Simulation summary

We ran r2SCAN+rVV10 on Cs2Hf4Ta2N9 [C2/m, #12] and found that its conventional cell volume (34 atoms) is 525.0 Å³ and its volume per atom is 15.44 Å³. We ran hybrid DFT (HSE06) on Rb2CaBr2I2 [I4/mmm, #139] and found that its conventional cell volume (14 atoms) is 604.0 Å³ and its volume per atom is 43.14 Å³. When La3InO [P4/mmm, #123] is calculated with vdW-DF-cx, the unit cell volume (Z = 1) is 126.9 Å³ and the volume per atom is 25.37 Å³. When Au2F [C2, #5] is calculated with DFT (r2SCAN), the unit cell volume is 94.08 Å³ and the number of formula units Z is 2.